{"formula": "Ba5Sn2", "sg": "C2/c", "case": "119Sn Mössbauer spectrum", "xc": "DFT (r2SCAN)", "chemical isomer shift of tin relative to SnO2 or CaSnO3 [mm/s]": 1.95, "tin quadrupole splitting Δ [mm/s]": -0.49, "electric field gradient Vzz at Sn [×10²¹ V/m²]": 5.79, "asymmetry parameter η of the Sn EFG tensor": 0.37}
{"formula": "palladium copper germanide (PdCu47Ge6)", "sg": "#174", "xc": "DFT (r2SCAN)", "density [g/cm³]": 9.12, "signed distance to the hull of all other phases (positive above) [meV per atom]": 13, "atomisation energy per atom [eV atom⁻¹]": 3.90, "D(EF) [per eV per atom]": 0.28}